Calculated properties

When AuSn5Sb4 in I4/mmm is calculated with r²SCAN, the unit cell volume (Z = 2) is 554.1 Å³.

When Pb3ZnSTe3 in Amm2 is calculated with PET-OMat-S (machine-learned potential), the unit cell volume (16 atoms) is 532.2 Å³.

We ran GGA-PBEsol on tetragonal Ni3FeBa2P8 in P-4m2 and found that its volume of the unit cell is 239.8 Å³, its number of formula units Z is 1 and its volume per atom is 17.13 Å³.

When nichromite (Cr2NiO4) is calculated with MACE-MPA-0 (machine-learned potential), the unit-cell volume is 599.4 Å³, the number of atoms in the cell is 56 and the volume per atom is 10.70 Å³.

We ran r²SCAN on cubic Fe23Hf6 in Fm-3m and found that its conventional cell volume (Z = 4) is 1579 Å³.

When tetragonal Ir3Zr4HfSc2 in P4/mbm is calculated with r²SCAN, the unit-cell volume is 419.4 Å³ and the number of atoms in the cell is 20.

When hexagonal SnAgSc in P-62m is calculated with GGA-PBEsol, the unit cell volume is 185.9 Å³, the number of atoms in the cell is 9 and the volume per atom is 20.66 Å³.

When orthorhombic Ni3Co2 in Immm is calculated with PET-OMat-S (machine-learned potential), the unit-cell volume (10 atoms) is 107.8 Å³ and the volume per atom is 10.78 Å³.

We ran PET-OMat-S (machine-learned potential) on VSiC2 in R3m and found that its unit cell volume (hexagonal axes, 12 atoms) is 132.9 Å³.

We ran r²SCAN on tetragonal MoPb2O4 in P-4 and found that its cell volume is 919.0 Å³ and its number of atoms in the cell is 56.

We ran HSE06+D3 on triclinic ZrHfSe4I4 in P1 and found that its cell volume V is 329.3 Å³, its number of atoms in the cell is 10 and its volume per atom is 32.93 Å³.

We ran r2SCANh on Ga2Al2P3Sb in Cm and found that its unit-cell volume (16 atoms) is 355.9 Å³ and its volume per atom is 22.24 Å³.